First-principles data

Formula & Symmetry & Theory & Remark & ΔE$_{mix}$ vs. I4mm CaLaZn and I4mm CaYZn [meV per atom] \\
\hline
Ca$_4$La$_3$YZn$_4$ & Cm & DFT-LDA & doubtful: it includes the strain energy of another functional's geometry & 5.609 \\